Calculations on monoclinic UBr2Cl2 in C2/m with r²SCAN+rVV10 yield an electrons per atom (filled shells, U 6d) of 2.2, an electrons per atom (filled shells, U 5f) of 2.8, a band centre from the valence band top (filled shells, U 5f) of -0.76 eV, an electrons per atom (filled shells, Br 4p) of 5.2, a band centre from the valence band top (filled shells, Br 4p) of -2.31 eV and an electrons per atom (filled shells, Cl 3p) of 5.2. Calculations on Pd4Au5Zn in P4/mmm with r2SCAN yield an electrons per atom (filled shells, Pd 4d) of 9.4, a band centre from the Fermi level (filled shells, Pd 4d) of -2.02 eV, an electrons per atom (filled shells, Au 5d) of 9.7, a band centre from the Fermi level (filled shells, Au 5d) of -4.19 eV, an electrons per atom (filled shells, Zn 3d) of 10 and a band centre from the Fermi level (filled shells, Zn 3d) of -7.89 eV. With r2SCAN, we obtain for SrAuZn2Al in I4mm an electrons per atom (filled shells, Au 5d) of 9.8, a band centre from the Fermi level (filled shells, Au 5d) of -4.93 eV, an electrons per atom (filled shells, Zn 3d) of 10, a band centre from the Fermi level (filled shells, Zn 3d) of -7.45 eV, an electrons per atom (filled shells, Al 3p) of 3.3 and a band centre from the Fermi level (filled shells, Al 3p) of -2.40 eV. With r²SCAN+rVV10, we obtain for Cs3CeSc2S6 in C2/m an electrons per atom (filled shells, S 3p) of 4.9 and a band centre from the valence band top (filled shells, S 3p) of -3.36 eV.